DFT results

We ran r2SCAN on Bi12GeO20 (I23) and found that its unit cell volume is 1059 Å³ and its number of formula units Z is 2.
When orthorhombic InBi<sub>3</sub>N<sub>4</sub> (Pmmm) is calculated with PBEsol, the volume of the conventional unit cell is 124.4 Å³ and the number of formula units Z is 1.
When trigonal SnMnSrBaO<sub>6</sub> (P3m1) is calculated with AM05+U, the volume of the conventional unit cell (Z = 1) is 148.7 Å³ and the volume per atom is 14.87 Å³.
We ran r2SCAN on La3Pt2CuAu3 (P-62m) and found that its unit cell volume is 198.9 Å³ and its number of atoms in the cell is 9.
When orthorhombic ZrTi<sub>3</sub> (Pmm2) is calculated with PBEsol, the unit cell volume is 72.83 Å³ and the number of atoms in the cell is 4.
When tetragonal CdAu<sub>4</sub>Ni (P4/mmm) is calculated with HSE06, the unit cell volume (Z = 1) is 100.3 Å³.
When MgYScPt2 (I-4m2) is calculated with SevenNet-0 (machine-learned potential), the unit cell volume (10 atoms) is 212.9 Å³.
When InTiO3 (P-31m) is calculated with r2SCAN, the unit cell volume is 155.7 Å³ and the number of formula units Z is 2.
When orthorhombic Ni<sub>5</sub>Mn (Cmmm) is calculated with r2SCAN+rVV10, the volume of the unit cell (12 atoms) is 130.1 Å³.
When LaScN2 (R-3m) is calculated with r2SCAN, the unit cell volume (hexagonal axes) is 177.5 Å³, the number of atoms in the cell is 12 and the volume per atom is 14.79 Å³.
When hexagonal carborundum (P-6m2) is calculated with PET-OMAD-S (machine-learned potential), the unit cell volume (Z = 1) is 17.80 Å³ and the volume per atom is 8.900 Å³.
We ran PBEsol on tetragonal Pb<sub>2</sub>TeS (P4/mmm) and found that its conventional cell volume (4 atoms) is 119.7 Å³ and its volume per atom is 29.92 Å³.